Simulation summary

| Formula | Symmetry | Method | Calculated Eg (one spin channel) [eV] |
|---|---|---|---|
| SrCmN₂ | R-3m | HSE06 | 3.20 |
| LiBaHg₂F₈ | P-1 | HSE06 | 4.74 |
| BiO₂ (bismuth dioxide) | R3m | HSE06 | 1.86 |
| Ag₂PbRhF₈ | P2/m | HSE06 | 3.52 |
| Sr₆Ca₂Co₃Fe₅O₂₄ | P2 | HSE06 | 1.84 |
| Ti₅NbO₁₂ | C2/m | HSE06 | 3.61 |
| CuCoMn₄S₈ | F-43m | HSE06 | 1.82 |
| YMn₄S₈ | R-3m | HSE06 | 1.68 |
| ZnFe(PO₄)₂ | P2₁/m | HSE06 | 3.72 |
| Mn₂FeS₄ | Imma | HSE06 | 2.80 |
| pyrochlore gadolinium iridate | - | HSE06 | 3.47 |
| Mn₂TeSe₂ | Immm | HSE06 | 1.90 |
| V₃WO₄(PO₄)₄ | P2 | HSE06 | 3.59 |
| Mn₅Se₈ | P-3m1 | HSE06 | 1.52 |
| YAg₃Ni₄O₁₂ | Im-3 | HSE06 | 2.94 |
| Cs₃NaPu₂Br₉ | P-3m1 | HSE06 | 5.54 |
| BaMn₄O₈ | I4/m | HSE06 | 4.39 |
| Sr2MgSbO6 | R-3 | HSE06 | 5.43 |
| Ag2PbIrCl8 | P2/m | HSE06 | 2.95 |
| AgTa₂O₆ | P4/mmm | HSE06 | 3.83 |
| Sr₂PtAlO₆ | R-3m | HSE06 | 3.75 |
| Rb2ScV3F12 | R-3m | HSE06 | 8.74 |
| Na₂MnV₂Se₆ | C2/m | HSE06 | 2.01 |
| FrNi(CO₃)₂ | R-3 | HSE06 | 5.44 |
| K2Al(IO3)6 | R-3 | HSE06 | 4.77 |
| BaZr₂F₁₁ | Ibam | HSE06 | 8.53 |